DFT results

With r2SCAN meta-GGA, we obtain for BeH(BH4) in C2221, No. 20 a relative mass loss Δm/m0 on full H2 removal of 20.27 %.